Li2CdSiTe4 (space group I-42m) was studied in r2SCAN, where its lowest Γ-point phonon frequency excluding acoustic modes (imaginary reported as negative) equals 42.96 cm⁻¹.
Within HSE06, thortveitite-type In2Ge2O7 (space group C2/m) (+1.2% shear strain between [100] and [010]) is found to have a lowest Γ-point phonon frequency excluding acoustic modes (imaginary reported as negative) of 43.49 cm⁻¹.
SnSe (space group P21/m) (at 1.5 GPa) was studied in PBEsol, where its lowest Γ-point phonon frequency excluding acoustic modes (imaginary reported as negative) equals 38.30 cm⁻¹.
ordered Sn0.125Si0.875 (space group Pmm2) (external pressure of 1 GPa) was studied in r2SCAN, where its lowest Γ-point phonon frequency excluding acoustic modes (imaginary reported as negative) equals 86.17 cm⁻¹, its κl,avg (300 K) equals 45.64 W/(m·K) and its lattice thermal conductivity (κxx + κyy + κzz)/3 at 300 K with one isotope per element equals 49.54 W/(m·K).
LiHSe (space group Cc) (uniaxially strained by +0.8% along [001]) was studied in HSE06, where its lowest Γ-point phonon frequency excluding acoustic modes (imaginary reported as negative) equals 79.02 cm⁻¹.
Np (space group P4/nmm) (+3.6% biaxial strain in the (001) plane) was studied in PBEsol, where its lowest Γ-point phonon frequency excluding acoustic modes (imaginary reported as negative) equals 42.15 cm⁻¹.
CaCoMnGe2 (space group I-4m2) (+1.5% biaxial strain in the (001) plane, other dimensions held) was studied in PBEsol, where its lowest Γ-point phonon frequency excluding acoustic modes (imaginary reported as negative) equals 114.0 cm⁻¹.
Ba4SiGeO8 (space group Pmn2_1) (external pressure of 4 GPa) was studied in r2SCAN, where its lowest Γ-point phonon frequency excluding acoustic modes (imaginary reported as negative) equals 56.02 cm⁻¹.
Rb2CsSbF6 (space group R3) was studied in SevenNet-0 (machine-learned potential), where its lowest Γ-point phonon frequency excluding acoustic modes (imaginary reported as negative) equals 57.31 cm⁻¹.
ordered Ge0.25Si0.75 (space group P-4m2) was studied in r2SCAN, where its lowest Γ-point phonon frequency excluding acoustic modes (imaginary reported as negative) equals 129.2 cm⁻¹, its κl,avg (300 K) equals 86.94 W/(m·K), its phonon thermal conductivity perpendicular to the c-axis at 300 K equals 92.60 W/(m·K) and its lattice thermal conductivity (κxx + κyy + κzz)/3 at 300 K with one isotope per element equals 97.50 W/(m·K). Measurements on Ge0.25Si0.75 (alloy, amorphous) find a thermal conductivity of 0.76 W/(m K) (298 K, sputtered film, out-of-plane) and a thermal conductivity of 0.76 W/(m K) (298 K, cross-plane, sputtered film).
Within WC, Bi2PbO6 (space group P-31m) is found to have a lowest Γ-point phonon frequency excluding acoustic modes (imaginary reported as negative) of 69.58 cm⁻¹.
Within r2SCAN, SnPbSr2O6 (space group P2_1/c) (external pressure of 8 GPa) is found to have a lowest Γ-point phonon frequency excluding acoustic modes (imaginary reported as negative) of 87.53 cm⁻¹.